1. CaAg3O(PO4)3 in P21/m: r2SCAN meta-GGA elastic modulus c44 23.9 GPa, elastic modulus c55 16.8 GPa, elastic modulus c66 19.8 GPa, elastic modulus c15 6.9 GPa, elastic modulus c25 -5.9 GPa, elastic modulus c35 0.7 GPa
2. K2NbSbO6 in Fm-3m: QSGW calculated minimum vertical band gap 5.356 eV
3. La5IrS4 in I4/m: r2SCAN+rVV10 5d-projected electron count per La site in the occupied bands 2.0, occupied La 5d band centre relative to EF -3.05 eV, 4f-projected electron count per La site in the occupied bands 0.2, occupied La 4f band centre relative to EF -2.53 eV, 5d-projected electron count per Ir site in the occupied bands 8.0, occupied Ir 5d band centre relative to EF -2.66 eV
4. CaCoRhSi2 in I-4m2, no. 119: r2SCAN meta-GGA ħω_p (intraband, unscreened) 4.28 eV, minimum unscreened ħω_p over polarizations 3.84 eV, lowest plasmon energy ħω_pl 16.17 eV, solar absorptance of an opaque sample 46 %, daylight transmittance of a 10 nm film 33 %, width of the hyperbolic frequency range 0.00 eV
5. Nb3SIBr6 in P3m1, no. 156: r2SCAN+rVV10 mh* (ab plane) 6.5 m₀, hole effective mass along c 7.3 m₀
6. Al4B3P7 in Imm2, on the lattice of Al4B3As7: r2SCAN meta-GGA S-wave velocity of the polycrystalline material 5.353 km/s, ΘD (elastic) 657.7 K
7. GdSeBr in Pmmn, no. 59: r2SCAN+rVV10 in-plane conduction-band effective mass 4.0 m₀, density-of-states mass of conduction electrons 8.6 m₀, conduction band effective density of states Nc at room temperature 6.3e+20 cm^-3, energy difference from the first conduction band to the next with the same spin 0.00 eV, effective mass of a hole (m*h) 0.63 m₀, hole mass mh along the layers 0.42 m₀
8. La2YAuTe5 in Cmc21, no. 36: r2SCAN+rVV10 E_above_hull 30 meV per atom, E_coh per atom 4.75 eV atom⁻¹, theoretical density 7.20 g cm⁻³, formation energy with SOC -1.504 eV atom⁻¹
9. Bi2O2S in Pnnm, at 12 GPa: r2SCAN meta-GGA ω_max(Γ) of the simulation cell 584.8 cm^-1
10. CaAgSnTe3 in P21/m, no. 11: r2SCAN+rVV10 density of states at the Fermi energy 0.44 per eV per atom
11. CrHfTiO7 in P-1, no. 2: r2SCAN+rVV10 theoretical density 5.26 g cm⁻³, energy relative to competing phases 79 meV per atom, E_coh per atom 6.30 eV atom⁻¹
12. LiAsF6 in R-3, As on Li's site: HSE06 hybrid DFT transition level ε(0/2+) measured from the VBM 4.74 eV, transition level ε(0/2+) measured down from the CBM 3.64 eV, transition level ε(−/0) measured from the VBM 6.17 eV, transition level ε(−/0) measured down from the CBM 2.21 eV, transition level ε(2−/−) measured from the VBM 6.29 eV, transition level ε(2−/−) measured down from the CBM 2.09 eV
13. SrMgIn3 in I-4m2, no. 119: r2SCAN meta-GGA ωp (E ∥ a) 4.8 eV, c-axis plasma frequency 3.1 eV
14. TiMoPd6 in Pmm2, no. 25, neutral titanium vacancy defect, supercell size: 32 atoms: HSE06 hybrid DFT density of electronic states g(E) within roughly 0.4 eV on either side of the Fermi level 0.509 states/eV per atom
15. beta-Zr in Im-3m, no. 229: r2SCAN meta-GGA real permittivity ε′ at 633 nm -5.7, imaginary part of the dielectric function at 633 nm 8.7
16. CaMnPtGe2 in I-4m2: r2SCAN meta-GGA partial DOS of Ca 3d states at EF per eV and Ca atom 0.18, partial DOS of Mn 3d states at EF per eV and Mn atom 0.37, partial DOS of Pt 5d states at EF per eV and Pt atom 0.29, partial DOS of Ge 4s states at EF per eV and Ge atom 0.028, partial DOS of Ge 4p states at EF per eV and Ge atom 0.27